Calculated properties

full-Heusler Co2ZrGa (space group Fm-3m), double counting: fixed, kelvin: 600; PBEsol+DMFT at 600 K with a fixed double counting, paramagnetic; paramagnet's gap by DMFT 0.0 eV; mass enhancement by DMFT 1.9; electronic heat capacity coefficient γ by DMFT, per formula unit 27.5 mJ/(mol K²); paramagnet's largest lasting local moment along one axis by DMFT 0.4 μB; largest instantaneous local moment along one axis by DMFT 1.46 μB
Heusler Co2NbAl (space group Fm-3m), double counting: fixed, kelvin: 600; PBEsol+DMFT at 600 K with a fixed double counting, paramagnetic; paramagnet's gap by DMFT 0.0 eV; mass enhancement by DMFT 2.1; electronic heat capacity coefficient γ by DMFT, per formula unit 27.5 mJ/(mol K²); paramagnet's largest lasting local moment along one axis by DMFT 0.6 μB; largest instantaneous local moment along one axis by DMFT 1.71 μB
tetragonal CoNiTlSe2 (space group I-4m2, no. 119), double counting: fixed, kelvin: 600; PBEsol+DMFT at 600 K with a fixed double counting, paramagnetic; paramagnet's gap by DMFT 0.0 eV; mass enhancement by DMFT 2.2; electronic heat capacity coefficient γ by DMFT, per formula unit 30.6 mJ/(mol K²); paramagnet's largest lasting local moment along one axis by DMFT 1.1 μB; largest instantaneous local moment along one axis by DMFT 1.73 μB
tetragonal CoKCl4 (space group I41/a, no. 88), double counting: fixed, kelvin: 600; PBEsol+DMFT at 600 K with a fixed double counting, paramagnetic; paramagnet's gap by DMFT 0.0 eV; paramagnet's largest lasting local moment along one axis by DMFT 2.8 μB; largest instantaneous local moment along one axis by DMFT 2.91 μB
rhombohedral Mn3NiAc4O12 (space group R-3, no. 148), double counting: following, kelvin: 600; PBEsol+DMFT at 600 K, paramagnetic (remark: probably too wide); paramagnet's gap by DMFT 2.1 eV
hexagonal barium cobaltite, double counting: following, kelvin: 600; PBEsol+DMFT at 600 K, paramagnetic; paramagnet's gap by DMFT 0.0 eV; mass enhancement by DMFT 2.9; electronic heat capacity coefficient γ by DMFT, per formula unit 46.1 mJ/(mol K²); paramagnet's largest lasting local moment along one axis by DMFT 0.9 μB; largest instantaneous local moment along one axis by DMFT 1.57 μB
G-phase Ni16V6Si7, double counting: fixed, kelvin: 600; PBEsol+DMFT at 600 K with a fixed double counting, paramagnetic; paramagnet's gap by DMFT 0.0 eV; mass enhancement by DMFT 1.7; electronic heat capacity coefficient γ by DMFT, per formula unit 104.8 mJ/(mol K²); paramagnet's largest lasting local moment along one axis by DMFT 1.0 μB; largest instantaneous local moment along one axis by DMFT 2.15 μB
tetragonal RuMnSb (space group P4/nmm, no. 129), double counting: fixed, kelvin: 600; PBEsol+DMFT at 600 K with a fixed double counting, paramagnetic; paramagnet's gap by DMFT 0.0 eV; paramagnet's largest lasting local moment along one axis by DMFT 3.8 μB; largest instantaneous local moment along one axis by DMFT 3.94 μB
tetragonal Ir4FeZr (space group I4/mmm, no. 139), double counting: fixed, kelvin: 600; PBEsol+DMFT at 600 K with a fixed double counting, paramagnetic; paramagnet's gap by DMFT 0.0 eV; mass enhancement by DMFT 2.8; electronic heat capacity coefficient γ by DMFT, per formula unit 39.3 mJ/(mol K²); paramagnet's largest lasting local moment along one axis by DMFT 2.0 μB; largest instantaneous local moment along one axis by DMFT 2.48 μB
ThMnSbN (space group P4/nmm), double counting: following, kelvin: 600; PBEsol+DMFT at 600 K, paramagnetic; paramagnet's gap by DMFT 0.7 eV; paramagnet's largest lasting local moment along one axis by DMFT 4.6 μB; largest instantaneous local moment along one axis by DMFT 4.65 μB
CrBr2 (space group C2/m), u: 6.3, double counting: following, kelvin: 600; PBEsol+DMFT at 600 K with U = 6.3 eV, paramagnetic; paramagnet's gap by DMFT 1.9 eV; paramagnet's largest lasting local moment along one axis by DMFT 4.0 μB; largest instantaneous local moment along one axis by DMFT 4.05 μB
Ba2RhO4 (space group I4/mmm), double counting: following, kelvin: 600; PBEsol+DMFT at 600 K, paramagnetic; paramagnet's gap by DMFT 0.0 eV; mass enhancement by DMFT 1.5; electronic heat capacity coefficient γ by DMFT, per formula unit 19.4 mJ/(mol K²); paramagnet's largest lasting local moment along one axis by DMFT 0.4 μB; largest instantaneous local moment along one axis by DMFT 1.37 μB